Simulation summary

crystal; symmetry; method; remark; result
CuMn2InSe4; I-42m; r2SCAN+rVV10 and HSE06; signs depend on the cell's orientation; "piezo coefficient d14 4.2 pC/N; piezo coefficient d36 5.7 pC/N"
strontium lanthanum gallate; I4mm; DFT-r2SCAN; signs depend on the cell's orientation; "piezo coefficient d15 5.7 pC/N; piezo coefficient d31 5.3 pC/N; piezo coefficient d33 -11.5 pC/N"
SrCa2(TeO3)3; P21; DFT-r2SCAN; signs depend on the cell's orientation; "piezo coefficient d34 -7.7 pC/N; piezo coefficient d36 3.5 pC/N"
LiGaSiO4; Pna21; DFT-r2SCAN; signs depend on the cell's orientation; "piezo coefficient d15 -5.3 pC/N; piezo coefficient d24 -4.5 pC/N; piezo coefficient d31 -1.0 pC/N; piezo coefficient d32 -3.8 pC/N; piezo coefficient d33 6.7 pC/N"
ZnAl2Se2S2; C2; DFT-r2SCAN; signs depend on the cell's orientation; "piezo coefficient d34 -2.1 pC/N; piezo coefficient d36 0.1 pC/N"
ZrRhAs; F-43m; DFT-r2SCAN; signs depend on the cell's orientation; piezo coefficient d14 1.3 pC/N
Sr2ZnP2; Cmc21; r2SCAN+rVV10 and r2SCAN; signs depend on the cell's orientation; "piezo coefficient d15 -1.9 pC/N; piezo coefficient d24 -24.9 pC/N; piezo coefficient d31 4.3 pC/N; piezo coefficient d32 -42.9 pC/N; piezo coefficient d33 35.3 pC/N"
Mg3In2Se6; R3; r2SCAN+rVV10 and r2SCAN; signs depend on the cell's orientation; "piezo coefficient d11 -0.5 pC/N; piezo coefficient d14 1.4 pC/N; piezo coefficient d15 -10.6 pC/N; piezo coefficient d22 0.1 pC/N; piezo coefficient d31 -5.2 pC/N; piezo coefficient d33 8.6 pC/N"
La4Bi2O9; P1; DFT-r2SCAN; signs depend on the cell's orientation; "piezo coefficient d11 -8.0 pC/N; piezo coefficient d12 -6.3 pC/N; piezo coefficient d13 1.0 pC/N; piezo coefficient d14 26.2 pC/N; piezo coefficient d15 -9.2 pC/N; piezo coefficient d16 9.6 pC/N"
Zn2MnSe3; Cc; r2SCAN and PBEsol+U; signs depend on the cell's orientation; "piezo coefficient d11 -0.6 pC/N; piezo coefficient d12 0.6 pC/N; piezo coefficient d13 -0.1 pC/N; piezo coefficient d15 -0.2 pC/N; piezo coefficient d24 0.2 pC/N; piezo coefficient d26 1.1 pC/N"
ZnGaAlSe4; I-4; DFT-r2SCAN; signs depend on the cell's orientation; "piezo coefficient d14 1.7 pC/N; piezo coefficient d15 0.3 pC/N; piezo coefficient d31 0.2 pC/N; piezo coefficient d36 2.4 pC/N"
Bi2MnInO6; P1; r2SCAN+U and HSE06; signs depend on the cell's orientation; "piezo coefficient d31 -6.7 pC/N; piezo coefficient d32 -6.5 pC/N; piezo coefficient d33 29.1 pC/N; piezo coefficient d34 7.3 pC/N; piezo coefficient d35 -8.2 pC/N; piezo coefficient d36 -1.0 pC/N"
molybdenum trioxide; Pc; DFT-r2SCAN; signs depend on the cell's orientation; "piezo coefficient d31 88.6 pC/N; piezo coefficient d32 67.2 pC/N; piezo coefficient d33 -166 pC/N; piezo coefficient d35 -31.7 pC/N"
MgZnSe2; I-42d; r2SCAN+rVV10 and r2SCAN; signs depend on the cell's orientation; "piezo coefficient d14 4.8 pC/N; piezo coefficient d36 5.8 pC/N"
Cd3BeSe4; P-43m; r2SCAN+rVV10 and r2SCAN; signs depend on the cell's orientation; piezo coefficient d14 5.7 pC/N
digallium pentatelluride; Cc; r2SCAN+rVV10 and r2SCAN; signs depend on the cell's orientation; "piezo coefficient d11 1.2 pC/N; piezo coefficient d12 -0.1 pC/N; piezo coefficient d13 -0.3 pC/N; piezo coefficient d15 -173 pC/N; piezo coefficient d24 -6.2 pC/N; piezo coefficient d26 0.0 pC/N"